First-principles data

tetragonal Sb1 Sc1 Se1 (I4/mmm, no. 139)
functional: r2SCAN
unit cell volume: 277.8 Å³
number of formula units Z: 4

SrTaSbO6 (F-43m)
functional: PBE
unit cell volume: 507.4 Å³
number of atoms in the cell: 36

tetragonal Ir1 Zr3 (I-42m, no. 121)
functional: r2SCAN
unit cell volume: 665.3 Å³
number of formula units Z: 8

K3BiO (P21/m)
functional: r2SCAN+rVV10
unit cell volume (Z = 6): 941.4 Å³

orthorhombic O3 Pb1 Rb2 (Pnma, no. 62)
functional: MACE-MPA-0+D3(BJ) (machine-learned potential)
unit cell volume (24 atoms): 490.6 Å³

rhombohedral Ag3 S3 Se1 Ta1 (R3m, no. 160)
functional: r2SCANh+SOC
unit cell volume (hexagonal axes, Z = 3): 691.1 Å³

orthorhombic As3 In4 P1 (Amm2, no. 38)
functional: GFN1-xTB (tight binding)
unit cell volume (16 atoms): 442.5 Å³

monoclinic Al3 C2 N1 Ti6 (Cm, no. 8)
functional: r2SCAN
unit cell volume: 326.1 Å³
number of formula units Z: 2
volume per atom: 13.59 Å³

monoclinic In1 N4 Sb1 Sr2 (C2/m, no. 12)
functional: PBE
unit cell volume: 238.7 Å³
number of formula units Z: 2

trigonal Al2 Ga1 La3 O9 (P-3m1, no. 164)
functional: MACE-MPA-0 (machine-learned potential)
unit cell volume (15 atoms): 170.7 Å³

orthorhombic C7H8N4 (P21212, no. 18)
functional: r2SCAN+rVV10
unit cell volume (Z = 2): 337.8 Å³
volume per atom: 8.890 Å³

rhombohedral O6 Si1 Sn1 Zn2 (R3, no. 146)
functional: OFR2
unit cell volume (hexagonal axes, 30 atoms): 295.8 Å³

monoclinic Bi1 Sb1 Se2 Te1 (P21/m, no. 11)
functional: r2SCAN+D3(BJ)
unit cell volume: 300.5 Å³
number of atoms in the cell: 10

monoclinic bismuth (C2/m, no. 12)
functional: r2SCAN+rVV10
unit cell volume: 132.8 Å³
number of atoms in the cell: 4

orthorhombic Ag2 Cl8 Mg1 Sn2 (Pnn2, no. 34)
functional: r2SCAN+rVV10
unit cell volume (Z = 2): 681.2 Å³
volume per atom: 26.20 Å³

In5GaAs4Sb2 (C222)
functional: r2SCAN
unit cell volume: 710.3 Å³
number of atoms in the cell: 24